First-principles data

FrDy2AlO5 [P2_1/c, monoclinic] / r2SCAN (remark: 4f moments left out) / net magnetisation per formula unit 0.00 μ_B
CeHf3O8 [P-1, triclinic] / r2SCAN+rVV10 / net magnetisation per formula unit 0.00 μ_B
ThBPO3N2 [P2_1/c, monoclinic] / r2SCAN / net magnetisation per formula unit 0.00 μ_B
Ti5O3N4 [C2/m] / PBEsol / net magnetisation per formula unit 0.00 μ_B
Sc2IrCo [Fm-3m] / optPBE-vdW / net magnetisation per formula unit 0.28 μ_B
BeIn2Te4 [I-4, tetragonal] / r2SCAN+rVV10 / net magnetisation per formula unit 0.00 μ_B
KMnGeF5 [C2/c, monoclinic] / r2SCAN+U / net magnetisation per formula unit 0.00 μ_B
Sc4InN5 [P3m1, trigonal] / r2SCAN / net magnetisation per formula unit 0.00 μ_B